Co3MnN4 (space group I-42m, No. 121) by r2SCAN meta-GGA → resistivity times mean free path along worst axis 26.3 ×10⁻¹⁶ Ω m², spin polarisation of current 11 %
Zr3RuZn2 (space group P-3m1, No. 164) by r2SCAN meta-GGA → resistivity times mean free path along worst axis 47.8 ×10⁻¹⁶ Ω m²
MgHf3Zr4N8 (space group R-3m, No. 166) by r2SCAN meta-GGA → resistivity times mean free path along worst axis 13.1 ×10⁻¹⁶ Ω m²
HfPd4Al5 (space group P4/mmm) by r2SCAN meta-GGA → resistivity times mean free path along worst axis 15.9 ×10⁻¹⁶ Ω m²
VW2MoCr (space group P21/m, No. 11) by r2SCAN meta-GGA → resistivity times mean free path along worst axis 10.4 ×10⁻¹⁶ Ω m²
La3AgAl3Sn2 (space group P-62m, No. 189) by r2SCAN meta-GGA → resistivity times mean free path along worst axis 36.9 ×10⁻¹⁶ Ω m²
La3Ag2In (space group P-3m1, No. 164) by r2SCAN meta-GGA → resistivity times mean free path along worst axis 29.7 ×10⁻¹⁶ Ω m², spin polarisation of current -17 %
Fe5Co (space group P4/mmm, No. 123) by r2SCAN meta-GGA → resistivity times mean free path along worst axis 11.5 ×10⁻¹⁶ Ω m², spin polarisation of current 57 %